Cd1 O5 Se2 [C2/c] | r2SCAN+rVV10 | unit cell volume (32 atoms) 468.8 Å³
Cd2 Rb2 S1 Se2 [C2/m] | r2SCAN+rVV10 | unit cell volume (Z = 2) 429.2 Å³ | volume per atom 30.66 Å³
As2 B3 Ga1 N2 [Pmm2] | LDA | unit cell volume (Z = 1) 105.7 Å³
Cu2 Ga1 Mn1 [F-43m] | r2SCAN | unit cell volume (16 atoms) 206.7 Å³ | volume per atom 12.92 Å³
C2 Cr1 Mo3 N2 [P-6m2] | PBEsol | unit cell volume 76.24 Å³ | number of formula units Z 1 | volume per atom 9.530 Å³
Ba1 Cr1 S2 [P4/nmm] | MACE-MPA-0 (machine-learned potential) | unit cell volume (8 atoms) 197.3 Å³
Al6 Cu2 Ir1 [P2/m] | r2SCAN | unit cell volume 147.1 Å³ | number of formula units Z 1 | volume per atom 16.34 Å³
Cu1 Ta1 [P4/mmm] | PBE | unit cell volume 30.29 Å³ | number of formula units Z 1 | volume per atom 15.15 Å³
As1 Te1 Th1 [P4/nmm] | r2SCAN | unit cell volume (6 atoms) 166.2 Å³
Eu1 Na1 O2 [C2/c] | r2SCAN | unit cell volume (32 atoms) 461.4 Å³ | volume per atom 14.42 Å³
rocksalt tin antimonide | PET-OMat-S (machine-learned potential) | unit cell volume 236.0 Å³ | number of formula units Z 4 | volume per atom 29.50 Å³
SnSiSeS [P21/m] | r2SCAN+rVV10 | unit cell volume 189.3 Å³ | number of formula units Z 2